Computed values

DFT-r2SCAN run on Ag2CaO4 (space group I41/a), self-trapped hole (STH) (remark: no self-trapped carrier was found) finished: trapping energy = 0.00 eV
DFT-r2SCAN run on Al5Lu3O12 garnet, self-trapped electron polaron finished: trapping energy = 0.24 eV, level below conduction band = 1.20 eV, distortion energy = 0.96 eV
DFT-r2SCAN run on CaWO4 (space group I41/a), self-trapped electron finished: trapping energy = 0.82 eV, level below conduction band = 1.87 eV, distortion energy = 1.05 eV, hopping barrier = 0.31 eV
DFT-r2SCAN run on BiPO4 (space group P21/m), self-trapped hole (STH) finished: trapping energy = 0.55 eV, level above valence band = 1.75 eV, distortion energy = 1.20 eV